Computed values

Within r2SCAN meta-GGA, the La-Ir-Sn compound La₈IrSn₂ in #12 is found to have a Fermi-level density of states of 1.03 per eV per atom.

Zr₅As₂Te₄ in #166 was studied in r2SCAN+rVV10, where its Fermi-level density of states equals 0.28 per eV per atom.

Within r2SCAN meta-GGA, ScMn6In6 in Immm is found to have a Fermi-level density of states of 0.52 per eV per atom.

Within r2SCAN meta-GGA, the Zr-Pt-Zn compound ZrPt₄Zn₃ in #51 is found to have a Fermi-level density of states of 0.22 per eV per atom.

Within r2SCAN meta-GGA, the Y-Pt-Cu compound Y₃Pt₇Cu₂ in #166 is found to have a Fermi-level density of states of 0.61 per eV per atom.

Within r2SCAN meta-GGA, the Ba-Ag-Zn-In compound Ba₂Ag₃ZnIn₄ in #115 is found to have a Fermi-level density of states of 0.57 per eV per atom.

Within r2SCAN meta-GGA, the Sc-Ir-Pt compound Sc₄IrPt₅ in #12 is found to have a Fermi-level density of states of 0.36 per eV per atom.

Within r2SCAN meta-GGA, the Mg-Fe-Rh-Al compound MgFe₂Rh₄Al in #123 is found to have a Fermi-level density of states of 0.098 per eV per atom.

the Fe-Pt compound Fe₅Pt₄ in #139 was studied in r2SCAN meta-GGA, where its Fermi-level density of states equals 0.38 per eV per atom.

Ca₂ZnGe₃ (calcium zinc germanide) in #25 was studied in r2SCAN meta-GGA, where its Fermi-level density of states equals 0.28 per eV per atom.

TiNb₃Ga₂N₂ (titanium niobium gallium nitride) in #156 was studied in r2SCAN meta-GGA, where its Fermi-level density of states equals 0.34 per eV per atom.

MgNiSb (magnesium nickel antimonide) in #62 was studied in r2SCAN meta-GGA, where its Fermi-level density of states equals 0.47 per eV per atom.

Au10ZnIn6 in C2/m was studied in r2SCAN meta-GGA, where its Fermi-level density of states equals 0.29 per eV per atom.

the Ca-Mg-Cu-Ga compound Ca₂MgCu₃Ga₄ in #115 was studied in r2SCAN meta-GGA, where its Fermi-level density of states equals 0.42 per eV per atom.

Within r2SCAN+rVV10, K₄Pa₃USe₈ (potassium protactinium uranium selenide) in #166 is found to have a Fermi-level density of states of 0.37 per eV per atom.

Within r2SCAN meta-GGA, La₁₂SnSi₆ (lanthanum tin silicide) in #204 is found to have a Fermi-level density of states of 0.59 per eV per atom.

Zr4NiRu3 in Pmmm was studied in r2SCAN meta-GGA, where its Fermi-level density of states equals 0.36 per eV per atom.

the Mg-Zr-Rh compound Mg₂Zr₂Rh₃ in #166 was studied in r2SCAN meta-GGA, where its Fermi-level density of states equals 0.51 per eV per atom.

the Sc-Fe-Ru compound Sc₂FeRu₃ in #166 was studied in r2SCAN meta-GGA, where its Fermi-level density of states equals 0.69 per eV per atom.

Within r2SCAN meta-GGA, the Cr-Rh-Pt compound CrRhPt in #12 is found to have a Fermi-level density of states of 0.64 per eV per atom.

Within r2SCAN meta-GGA, the La-Ag-In compound La₄Ag₂In₅ in #10 is found to have a Fermi-level density of states of 0.79 per eV per atom.

Sc₅Se₆ (scandium selenide) in #12 was studied in r2SCAN meta-GGA, where its Fermi-level density of states equals 0.48 per eV per atom.

the Cr-Ni-Zn compound Cr₂Ni₉Zn in #123 was studied in r2SCAN meta-GGA, where its Fermi-level density of states equals 1.06 per eV per atom.

Within r2SCAN meta-GGA, the Y-Cu-Ga-Al compound YCu₂GaAl in #44 is found to have a Fermi-level density of states of 0.48 per eV per atom.

Within r2SCAN meta-GGA, the Nb-V-Ru compound Nb₂VRu₉ in #123 is found to have a Fermi-level density of states of 1.05 per eV per atom.

Sc₇Ag₂Te₂ (scandium silver telluride) in #44 was studied in r2SCAN meta-GGA, where its Fermi-level density of states equals 0.76 per eV per atom.

CaTi₂Sb₂O in #123 was studied in r2SCAN meta-GGA, where its Fermi-level density of states equals 0.16 per eV per atom.

Within r2SCAN meta-GGA, the Cr-Ni-Ru-Rh compound CrNiRuRh in #47 is found to have a Fermi-level density of states of 0.84 per eV per atom.

Within r2SCAN meta-GGA, the Y-Mg-Rh-Sn compound YMg₂Rh₄Sn in #166 is found to have a Fermi-level density of states of 0.25 per eV per atom.

Within r2SCAN meta-GGA, Hf₃Si (hafnium silicide) in #139 is found to have a Fermi-level density of states of 0.51 per eV per atom.

the Pd-Ga-Al compound PdGa₄Al in #140 was studied in r2SCAN meta-GGA, where its Fermi-level density of states equals 0.16 per eV per atom.

Sr6Ag2N in P21/c was studied in r2SCAN meta-GGA, where its Fermi-level density of states equals 0.59 per eV per atom.